Compound & Theory & Interface energy E$_{int}$ [J/m^2] \\
\hline
TiB$_{2}$/c-BN (110) interface & r2SCAN & 3.64 \\